Computed values

At the r²SCAN+rVV10 with HSE06 band edges level, the sulfur self-interstitial in Mg₂TeS (space group P3m1) (in the growth that favours it most) (remark: further charges may be stable) shows an E_form at the VBM (q = 0) of 2.27 eV, an E_form at the VBM (q = -1) of 3.58 eV and an E_form at the VBM (q = -2) of 4.66 eV. At the DFT (r2SCAN) level, MnPd₈Al₂ (space group C2/m) shows a nearest-neighbour Pd–Al distance of 2.49 Å and a nearest-neighbour Mn–Pd distance of 2.58 Å. At the DFT (r2SCAN) level, a Sc₃Hf₂Si₄(100) slab (space group P4₁2₁2) (outermost layer 2 Si, subsurface Sc) shows a work function of 3.96 eV. According to DFT (r2SCAN), LaZrO₂ (space group P3) (remark: the magnetic order is undecided) has a maximum local moment m_max of 0.05 μ_B, a μ0M of 0.01 T and an unsigned degree of spin polarisation at EF of 4 %. According to hybrid DFT (HSE06), a complex of beryllium incorporated on the silicon sublattice and titanium incorporated on the silicon sublattice in 4H-silicon carbide (remark: another spin is within 0.1 eV) has a total magnetic moment in charge state 0 of 2 μ_B. At the r²SCAN+rVV10 level, Rh₂TeSeBr₂ (space group Cm) shows an occupation n_4p per Se atom of 4.2, a mean energy of the filled selenium 4p states measured from the valence band edge of -3.43 eV, an occupation n_4p per Br atom of 5.3 and a mean energy of the filled bromine 4p states measured from the valence band edge of -3.69 eV. At the r²SCAN+rVV10 level, InGaF4 (space group C2/c) shows an EFG Vzz (In) of -5.88 ×10²¹ V/m², an EFG asymmetry parameter η at the In site of 0.17, an absolute value of the nuclear quadrupole coupling constant of indium of 110 MHz, a highest ν_NQR(In) of 18.2 MHz, an EFG Vzz (Ga) of -5.78 ×10²¹ V/m² and an EFG asymmetry parameter η at the Ga site of 0.93. According to DFT (r2SCAN), Nb₆InSb (space group Pm3̄) has a g(EF) of 1.23 per eV per atom.